DFT results

rVV10 gives C8H8I4 in P2_1/c, no. 14 a cell volume V of 604.3 Å³ and a number of atoms in the cell of 40. r2SCAN predicts that Fe3N in C2221 has a unit cell volume of 167.4 Å³, a number of atoms in the cell of 16 and a volume per atom of 10.46 Å³. PET-OMAD-S (machine-learned potential) predicts that Zr2CSi in P6_3/mmc, no. 194 has a volume of the conventional unit cell (8 atoms) of 126.3 Å³. PET-OMAD-S (machine-learned potential) gives Lu2ZnSb in Amm2 a unit cell volume of 184.6 Å³, a number of formula units Z of 2 and a volume per atom of 23.07 Å³. PET-OMat-S (machine-learned potential) predicts that CoPt2In3 in P-3m1, no. 164 has a unit-cell volume (Z = 1) of 106.1 Å³. r2SCAN+rVV10 gives RbHgBr3 in P4/mmm, no. 123 a cell volume of 158.9 Å³ and a number of atoms in the cell of 5. r2SCAN predicts that Al2HfO5 in P2/m, no. 10 has a conventional cell volume of 357.4 Å³ and a number of formula units Z of 4. PET-MAD-S 1.6 (machine-learned potential) gives Zr3TiAg4In4 in P-43m a volume of the unit cell (12 atoms) of 268.9 Å³. r2SCANh gives TlSr7Ag8SiO4(AsO4)7 in Cm a conventional cell volume (Z = 2) of 1622 Å³. r2SCAN gives YAgSe2 in C2/m, no. 12 a volume of the conventional unit cell of 419.9 Å³, a number of atoms in the cell of 16 and a volume per atom of 26.24 Å³. r2SCAN+D3(BJ)-ATM gives In2SeS in P3m1, no. 156 a unit cell volume of 225.1 Å³ and a number of atoms in the cell of 8. r2SCAN gives Ca2IrCdN in P4/mmm, no. 123 a volume of the conventional unit cell (Z = 1) of 98.00 Å³.